{"compound": "monoclinic Co2Mn3SiO12H2", "space_group": "Pm", "method": "r2SCAN+rVV10", "cell volume V [Å³]": 159.6, "number of formula units Z": 1}
{"compound": "PbFe4As10O22", "space_group": "P-1", "method": "r2SCAN+rVV10", "remark": "not the ground state", "unit cell volume [Å³]": 1085, "number of formula units Z": 2}
{"compound": "trigonal Ta6Zn3LaBa8O27", "space_group": "P-31m", "method": "r²SCAN", "cell volume V [Å³]": 614.2, "number of atoms in the cell": 45}
{"compound": "TaCu3", "space_group": "Pmmn", "method": "GGA-PBEsol", "volume of the unit cell [Å³]": 103.2, "number of formula units Z": 2}
{"compound": "Pd2InAl", "space_group": "P4/mmm", "method": "GGA-PBEsol", "unit-cell volume [Å³]": 62.44, "number of formula units Z": 1}
{"compound": "orthorhombic AlNbCs4Sb4", "space_group": "I222", "method": "r2SCAN+rVV10", "unit-cell volume (20 atoms) [Å³]": 860.8}
{"compound": "tetragonal Mo7Ti", "space_group": "P4/mmm", "method": "r²SCAN", "unit cell volume [Å³]": 124.8, "number of atoms in the cell": 8}
{"compound": "TaSi6CGe6", "space_group": "R3m", "method": "GGA-PBEsol", "unit-cell volume (hexagonal axes) [Å³]": 830.1, "number of formula units Z": 3}
{"compound": "monoclinic TaHfTe4", "space_group": "P2/m", "method": "rev-vdW-DF2", "unit-cell volume [Å³]": 168.0, "number of atoms in the cell": 6, "volume per atom [Å³]": 27.99}
{"compound": "cubic BiBa2AsO6", "space_group": "Fm-3m", "method": "r²SCAN", "volume of the conventional unit cell [Å³]": 579.7, "number of formula units Z": 4}
{"compound": "monoclinic YHoCs2Se4", "space_group": "P2/m", "method": "r2SCAN+rVV10", "unit-cell volume [Å³]": 253.8, "number of atoms in the cell": 8}
{"compound": "trigonal Mg3YAsP2", "space_group": "P3m1", "method": "r2SCAN+rVV10", "conventional cell volume [Å³]": 1310, "number of atoms in the cell": 63}
{"compound": "rhombohedral AlSc2Ga2N5", "space_group": "R3m", "method": "r²SCAN", "conventional cell volume (hexagonal axes, 30 atoms) [Å³]": 298.8, "volume per atom [Å³]": 9.959}
{"compound": "orthorhombic GaIn2Co3Sc6", "space_group": "Cmmm", "method": "PET-OMat-S (machine-learned potential)", "unit-cell volume [Å³]": 439.9, "number of atoms in the cell": 24, "volume per atom [Å³]": 18.33}
{"compound": "orthorhombic PdMg4Y", "space_group": "Cmcm", "method": "r²SCAN", "volume of the conventional unit cell [Å³]": 545.0, "number of atoms in the cell": 24, "volume per atom [Å³]": 22.71}
{"compound": "rock-salt TaC", "space_group": "Fm-3m", "method": "r²SCAN", "unit cell volume [Å³]": 89.20, "number of formula units Z": 4}
{"compound": "Sr2CaMgF8", "space_group": "I4/mmm", "method": "SevenNet-0 (machine-learned potential)", "unit cell volume (24 atoms) [Å³]": 345.9}
{"compound": "orthorhombic NiNb", "space_group": "Pmma", "method": "PET-OMat-S (machine-learned potential)", "unit-cell volume [Å³]": 57.53, "number of atoms in the cell": 4, "volume per atom [Å³]": 14.38}
{"compound": "tetragonal La2CaP2", "space_group": "P4/mbm", "method": "r2SCAN+rVV10", "volume of the conventional unit cell [Å³]": 258.8, "number of formula units Z": 2, "volume per atom [Å³]": 25.88}
{"compound": "trigonal Sn3SSe5", "space_group": "P3m1", "method": "rev-vdW-DF2", "conventional cell volume [Å³]": 231.6, "number of atoms in the cell": 9}
{"compound": "ThNi2", "space_group": "Fd-3m", "method": "SevenNet-0 (machine-learned potential)", "unit cell volume [Å³]": 391.1, "number of formula units Z": 8, "volume per atom [Å³]": 16.29}
{"compound": "hexagonal AlTi4GeC2", "space_group": "P-6m2", "method": "r²SCAN", "unit cell volume [Å³]": 108.8, "number of atoms in the cell": 8, "volume per atom [Å³]": 13.60}
{"compound": "monoclinic PtRuTa2", "space_group": "C2/m", "method": "PET-OMat-S (machine-learned potential)", "volume of the unit cell (16 atoms) [Å³]": 261.2}
{"compound": "beta-Sn3N4", "method": "PBE+D3(BJ)", "volume of the conventional unit cell (14 atoms) [Å³]": 240.9}
{"compound": "tetragonal AuPd3Zr2", "space_group": "P4mm", "method": "r²SCAN", "unit cell volume [Å³]": 105.2, "number of atoms in the cell": 6}
{"compound": "tetragonal Al4Ga2ZnLa", "space_group": "P4/mmm", "method": "GGA-PBEsol", "unit-cell volume [Å³]": 151.6, "number of atoms in the cell": 8}
{"compound": "rhombohedral B5Al2P4As3", "space_group": "R3m", "method": "PET-OMAD-S (machine-learned potential)", "volume of the conventional unit cell (hexagonal axes) [Å³]": 615.1, "number of formula units Z": 3}
{"compound": "La2AgGa", "space_group": "Fm-3m", "method": "SG4", "cell volume V (16 atoms) [Å³]": 419.0}
{"compound": "tetragonal RuNiZr2Sb2", "space_group": "I-42d", "method": "r²SCAN", "unit cell volume [Å³]": 479.5, "number of atoms in the cell": 24}
{"compound": "cubic Cu4PtAg", "space_group": "F-43m", "method": "TPSS", "cell volume (24 atoms) [Å³]": 311.8}
{"compound": "tetragonal Cd2SSe", "space_group": "P-4m2", "method": "GGA-PBE", "unit-cell volume [Å³]": 110.7, "number of formula units Z": 1, "volume per atom [Å³]": 27.67}
{"compound": "CoNbVO6", "space_group": "P1", "method": "HSE", "unit cell volume (Z = 1) [Å³]": 109.9, "volume per atom [Å³]": 12.21}